DFT results

pyrite-type MgTe2 (space group Pa-3) was studied in r2SCAN, where its total magnetic moment equals 0.00 μB per formula unit.
CuTcO4 (space group Cmcm) was studied in r2SCAN, where its total spin moment equals 0.00 μB per formula unit.
PtCuB (space group Fdd2) was studied in r2SCAN, where its total spin moment per formula unit equals 0.00 μB.
Within PBE, Mg₂CrIr₅B₂ (space group P4/mbm) is found to have a magnetic moment of 0.00 μB/formula unit.
Within r2SCAN, Sc₁₁Ru₄ (space group Fm3̄m) is found to have a total spin moment of 0.00 μB per formula unit.
Within r2SCAN+rVV10, RbPd₂Sb₂ (space group C2/m) is found to have a net magnetic moment per formula unit of 0.00 μB.
Within PBE, Ca(HF2)2 (space group Fddd) is found to have a total spin moment of 0.00 μB per formula unit.
Cs₃Li₂SiAs₃ (space group C2/m) was studied in optB86b-vdW, where its net magnetic moment per formula unit equals 0.00 μB.
Within r2SCAN, TcSn16Ge8Si7 (space group P-4) is found to have a total magnetic moment of 3.00 μB per formula unit.
Within LDA, Fe₈Co₂InSn (space group I4/mmm) (remark: another spin order may be lower) is found to have a total spin moment per formula unit of 21.40 μB.
Within r2SCAN, copper(I) oxide (space group Fm3̄m) is found to have a total spin moment per formula unit of 0.00 μB.
TaC₂O₄ (space group Cm) was studied in r2SCAN+rVV10, where its net magnetic moment equals 0.00 μB/formula unit.
Within PBEsol+SOC, Cu₂MnF₆ (space group C2/m) (remark: other calculations of this phase find no net moment) is found to have a net magnetic moment per formula unit of 3.00 μB.
Ti₁₇O₄₇ (space group P2/m) was studied in r2SCAN (remark: another spin order may be lower), where its total magnetic moment equals 26.00 μB per formula unit.
Within r2SCAN, LiCr₂H₆ (space group P4₂/mnm) is found to have a magnetic moment of 0.00 μB per formula unit.
Within r2SCAN+rVV10, Hf(CN2)2 (space group P21/c) is found to have a total spin moment per formula unit of 0.00 μB.
Within HSE06, MgZnGe₂O₆ (space group R3) is found to have a magnetic moment per formula unit of 0.00 μB.
AgCo₂Sn (space group Pmm2) was studied in r2SCAN (remark: another spin order may be lower), where its total magnetic moment per formula unit equals 3.52 μB.
Pb2S (space group P-3m1) was studied in r2SCAN+rVV10, where its magnetic moment equals 0.00 μB/formula unit.
Within r2SCAN+U, Ti₂VO₅ (space group Cc) is found to have a net magnetic moment of 0.00 μB per formula unit.
Within r2SCAN, Zr₃Si₂₁N₃₂ (space group P6̄) is found to have a magnetic moment of 0.00 μB/formula unit.
Au₃Zn (space group I4/mmm) was studied in r2SCAN, where its total magnetic moment equals 0.00 μB per formula unit.
Zr2VFe5B2 (space group P4/mbm) was studied in r2SCAN, where its total spin moment equals 0.00 μB per formula unit.
Mg₂Ru₃Al₂ (space group I4/mmm) was studied in r2SCAN, where its net moment equals 0.00 μB/formula unit.
K2CrCl4 (space group P21/c) was studied in r2SCAN+U+rVV10, where its total magnetic moment equals 0.00 μB per formula unit.
Within HSE06, ZnGaGeN₃ (space group Cc) is found to have a magnetic moment of 0.00 μB/formula unit.
Within r2SCAN, BiO₂F (space group P4/mmm) (remark: the magnetic order is undecided) is found to have a net magnetic moment per formula unit of 0.25 μB.
Within r2SCAN, NaCdF3 (space group R3c) is found to have a total magnetic moment of 0.00 μB/formula unit.
Within PBE, RbTbTe₂ (space group P6₃/mmc) (remark: 4f moments left out) is found to have a net magnetic moment of 0.00 μB/formula unit.
Within r2SCAN+rVV10, Cu₂MgSiSe₄ (space group I4̄2m) is found to have a net magnetic moment of 0.00 μB/formula unit.
lead selenide (space group P6₃/m) was studied in PBE, where its net magnetic moment equals 0.00 μB per formula unit.
Within r2SCAN, Ni3InH (space group Pm-3m) is found to have a magnetic moment of 0.00 μB/formula unit.